Calculations on Rb$_{7}$O$_{2}$I$_{3}$ [Cmmm, No. 65] with r2SCAN+rVV10 yield a cell volume V (Z = 2) of 844.6 Å³.
Calculations on Hg6Mg2SSeTe6 [R3m] with DFT (PBEsol) yield a cell volume V (hexagonal axes) of 1541 Å³, a number of formula units Z of 3 and a volume per atom of 32.11 Å³.
With DFT (r2SCAN), we obtain for ordered Ge$_{1.5}$Si$_{1.5}$N$_{4}$ [C2, No. 5] a cell volume V of 291.0 Å³ and a number of atoms in the cell of 28.
With DFT (PBEsol), we obtain for CaCd$_{2}$ [Imma, No. 74] a cell volume V (Z = 4) of 303.2 Å³.
With r2SCAN+rVV10, we obtain for Mg$_{5}$P$_{2}$Te$_{2}$ [P-3m1, No. 164] a cell volume V (Z = 1) of 230.5 Å³.
With DFT (PBEsol), we obtain for SrCaS$_{2}$ [R-3m, No. 166] a cell volume V (hexagonal axes) of 292.9 Å³, a number of formula units Z of 3 and a volume per atom of 24.40 Å³.
Calculations on YbCo$_{3}$ [R-3m, No. 166] with DFT (r2SCAN) yield a cell volume V (hexagonal axes, Z = 9) of 515.2 Å³.
Calculations on CsLiSO$_{4}$ [F-43m, No. 216] with PBEsol+D3(BJ) yield a cell volume V (Z = 4) of 460.1 Å³ and a volume per atom of 16.43 Å³.